| formula | space group | theory | result |
|---|---|---|---|
| Am<sub>4</sub>ZrO<sub>10</sub> | R-3m | r²SCAN | unit cell volume (hexagonal axes, 45 atoms) 566.1 Å³; volume per atom 12.58 Å³ |
| Ta3Zr2CN4 | P3m1 | SG4 | unit cell volume 112.9 Å³; number of atoms in the cell 10 |